Calculated properties

Ag7Au2In2Sn (Imm2)
functional: r2SCAN meta-GGA
states at the Fermi level per eV per atom of its element (Ag 4d): 0.044
states at the Fermi level per eV per atom of its element (Au 5d): 0.065
states at the Fermi level per eV per atom of its element (In 5s): 0.11
states at the Fermi level per eV per atom of its element (In 5p): 0.45
states at the Fermi level per eV per atom of its element (Sn 5s): 0.060
states at the Fermi level per eV per atom of its element (Sn 5p): 0.46

RbSmS4 (P4/nbm)
functional: r²SCAN+rVV10
remark: 4f levels left out
energy above hull: 1 meV/atom
density: 4.09 g/cm³

GeS (C2/m)
functional: r²SCAN+rVV10
net magnetic moment: 0.00 μB/atom

P2_1/m PbTi3O7 (100) with a P-4m2 CdZnTe2 (100) [zincblende (110)] overlayer
functional: r²SCAN+rVV10
work of separation: 0.29 J/m²
shortest distance across: 2.26 Å
interface dipole: 0.83 eV

Cl6 Hg1 Pd1 Tl2 (C2/m, no. 12), under +3% shear between [001] and [010]
functional: r2SCAN meta-GGA
lowest optical phonon at the zone centre (negative if imaginary): 27.14 cm⁻¹
mean electronic relative permittivity: 4.030
long-wavelength refractive index (mean over directions): 2.007

Hf2ZrN2 (R-3m), (01-12) surface, ending in Hf over N
functional: r2SCAN meta-GGA
outer atoms move out from slab middle (Hf): -0.15 Å

Cu2 In1 Sn4 (R-3m, no. 166), under biaxial strain of +2% in the (11-20) plane
functional: DFT (PBEsol)
volume: 22.9 Å³/atom

Ga1 Nb1 S2 (P-6m2, no. 187)
functional: r2SCAN meta-GGA
interband ε2 (3 eV): 12
interband ε2 (5 eV): 12

Ga2SeO5 (Immm)
functional: r²SCAN+rVV10
density: 5.52 g/cm³
energy above competing phases: 288 meV/atom
cohesive energy: 4.22 eV/atom
states at Fermi level: 0.13 per eV per atom

Ba3 Nb2 O9 Sr1 (P6_3/m, no. 176)
functional: r2SCAN meta-GGA
energy above hull: 0.0 meV/atom
cohesive energy: 6.27 eV/atom
density: 5.56 g/cm³

Al9 La1 Rh2 (P6/mmm, no. 191)
functional: r2SCAN meta-GGA
nearest neighbours (Rh–Al): 2.31 Å
nearest neighbours (La–Al): 3.52 Å

low quartz (silicon(IV) oxide), zinc on the silicon site (Zn_Si)
functional: DD-RSH-CAM
zero phonon line (electron capture at charge -1): 5.42 eV
relaxation energy (electron capture at charge -1): 1.71 eV
mean phonon energy (electron capture at charge -1): 92 meV
lower bound on the Huang Rhys factor (electron capture at charge -1): 18.5
classical barrier to nonradiative capture (electron capture at charge -1): 2.01 eV
emission peak if radiative (electron capture at charge -1): 3.71 eV

Mg14ZrGa (Amm2)
functional: r2SCAN meta-GGA
volume: 21.8 Å³/atom

SrAu2S4 (I41/a)
functional: r2SCAN meta-GGA
rms displacement along one axis at 298 K (Sr): 0.112 Å
rms displacement along one axis at 298 K (Au): 0.091 Å
rms displacement along one axis at 298 K (S): 0.104 Å

Pmc2_1 AlGaN2 (100) [wurtzite (11-20)] with a P3_221 silica (10-10) overlayer
functional: r²SCAN+rVV10
shortest distance across: 1.74 Å

Pd1 Se4 Ti1 (P2/m, no. 10)
functional: r²SCAN+rVV10
elastic constant (C11): 89.6 GPa
elastic constant (C12): 27.6 GPa
elastic constant (C13): 27.0 GPa
elastic constant (C22): 118 GPa
elastic constant (C23): 24.9 GPa
elastic constant (C33): 26.8 GPa

Si (elemental silicon), geometry: r2SCAN
functional: B3LYP
calculated least direct gap: 3.83 eV
measured: smallest direct gap = 3.4 eV (diamond, approximate)

In2 Se3 Te1 Zn1 (P1, no. 1), magnesium on the indium site (Mg_In), Wyckoff site 1a, (x, y, z) = (0.49, 0.52, 0.0), atomic chemical potentials minimizing the defect formation energy
functional: r²SCAN+rVV10 with HSE06 band edges
remark: further charges may be stable
formation energy with Fermi level at valence band top (charge +1): 2.36 eV
formation energy with Fermi level at valence band top (charge 0): 1.43 eV
formation energy with Fermi level at valence band top (charge -1): 1.48 eV

ScZrInGa (P4mm)
functional: r2SCAN meta-GGA
formation energy: -0.55 eV/atom

ordered Cd0.8Zn0.2S (I-4m2, no. 119)
functional: rSCAN
median energy of the optical transitions: 6.262 eV

Cu1 Er2 O14 S2 Te2 (P-1, no. 2), 300 K
functional: r2SCAN meta-GGA
cubic forces at classical thermal displacements percent of harmonic: 13
four phonon percent of heat carrying phonons scattering: 15
tunnelling percent of conductivity: 13

Ce1 Ni1 Si1 (I4_1md, no. 109)
functional: r2SCAN meta-GGA
elastic constant (C11): 121 GPa
elastic constant (C12): 73.1 GPa
elastic constant (C13): 80.9 GPa
elastic constant (C33): 165 GPa
elastic constant (C44): 28.5 GPa
elastic constant (C66): 40.4 GPa

Mg(IO3)2 (magnesium iodate) (P2_1, no. 4)
functional: r2SCAN meta-GGA
volume: 14.9 Å³/atom

Se2 Te1 (C2, no. 5), -1.6% strain applied along the [010] axis
functional: r²SCAN+D3(BJ)
remark: without LO-TO splitting
highest zone-center phonon frequency: 200 cm-1

titanium disilicide deposited on silicon (001), with interfacial As
functional: r²SCAN with HSE06 band edges
remark: this method failed its lab check
electron barrier: 0.33 eV
hole barrier: 0.79 eV

ordered Rb0.5K1.5SO4 (P-3m1, no. 164)
functional: r2SCAN meta-GGA
r2SCAN gap without the coupling: 5.14 eV

orthorhombic dinickel germanide
functional: r2SCAN meta-GGA
mean Bader charge (Ni): -0.07 e
mean Bader charge (Ge): 0.14 e

Pt3Zn5Sn2 (P-3m1)
functional: r2SCAN meta-GGA
volume: 17.2 Å³/atom

Ba1 Ni1 Sr2 (Pnna, no. 52)
functional: r2SCAN meta-GGA
field gradient Vzz (Ba): -2.84 ×10²¹ V/m²
field gradient's asymmetry (Ba): 0.74
quadrupole coupling size (Ba): 16.2 MHz
highest NQR line (Ba): 8.81 MHz
field gradient Vzz (Sr): 3.18 ×10²¹ V/m²
field gradient's asymmetry (Sr): 0.41

La3 N6 Ni2 (I4/mmm, no. 139)
functional: HSE06 hybrid DFT
remark: not the ground state; doubtful
density of states within about 0.4 eV of the Fermi level: 0.604 states/eV per atom

Ba1 Pt2 S4 (P2_1/m, no. 11), conduction electrons
functional: HSE06 with spin–orbit coupling
Seebeck coefficient at 900 K (doping 1e+18 per cm³): -669 μV/K
Seebeck coefficient at 900 K (doping 1e+19 per cm³): -471 μV/K
Seebeck coefficient at 900 K (doping 1e+20 per cm³): -274 μV/K
Seebeck coefficient at 900 K (doping 1e+21 per cm³): -96 μV/K

pyroxene SrCoGe2O6
functional: HSE06 hybrid DFT
calculated band gap: 3.60 eV